formula, symmetry, case, theory, remark, result
ordered CdS0.25Te0.75, P-43m, -, TASK, -, direction-averaged hole mass mh (harmonic mean) 0.298 m_e
CsRbNiC2, P-6m2, -, r2SCAN+rVV10, doubtful, direction-averaged hole mass mh (harmonic mean) 0.733 m_e
In3GaAl3N7, R3m, -, DFT (PBEsol), -, direction-averaged hole mass mh (harmonic mean) 0.441 m_e
C10H4N2S2, P21/c, -, r2SCAN+D3(BJ), -, direction-averaged hole mass mh (harmonic mean) 2.758 m_e
MgCd2Cl6, C2/m, -, rVV10, -, direction-averaged hole mass mh (harmonic mean) 1.695 m_e; Voigt–Reuss–Hill shear modulus 11.30 GPa; Young's modulus E in the Hill approximation 29.39 GPa; VRH Poisson's ratio 0.301
SrCaGe, P-62m, -, hybrid DFT (HSE06), doubtful: the gap is so narrow that the bands may be inverted, direction-averaged hole mass mh (harmonic mean) 0.074 m_e
Rb2InGaAs2O, Cm, -, DFT (PBEsol), doubtful, direction-averaged hole mass mh (harmonic mean) 0.326 m_e
SrCaHf2O6, P4/mmm, on the lattice of SrPbHf2O6, MS2, doubtful, direction-averaged hole mass mh (harmonic mean) 1.277 m_e
MgCdZn2Se4, Pmm2, -, GLLB-SC, -, direction-averaged hole mass mh (harmonic mean) 0.412 m_e
SrAl2P2, P63/mmc, -, TASK, -, direction-averaged hole mass mh (harmonic mean) 0.266 m_e
Sr2SCl2, P-3m1, -, rev-vdW-DF2, doubtful, direction-averaged hole mass mh (harmonic mean) 1.197 m_e
paraelectric BaAl2O4, -, "(0001) biaxial strain, ε∥ = +2.4%, ε⊥ = 0", DFT (r2SCAN), doubtful, direction-averaged hole mass mh (harmonic mean) 2.804 m_e